Calculated properties

Q: What does r2SCAN with HSE06 band edges give for beryllium incorporated on the boron sublattice (Be_B) in B₆Ge₂O₁₆Sr₃ (P1̄, no. 2) (Wyckoff site 2i, x = 0.27, y = 0.74, z = 0.3) (remark: further charges may be stable)?
A: The no-phonon line energy for electron trapping by the defect in charge state 0 is 4.71 eV, the relaxation energy for electron capture in charge state 0 is 1.40 eV, the average phonon energy for electron capture in charge state 0 is 96 meV, the Huang–Rhys factor S (lower bound, electron capture, q = 0) is 14.6, the classical electron capture barrier for charge state 0 is 1.95 eV and the vertical emission energy for radiative electron capture by the 0 state is 3.31 eV.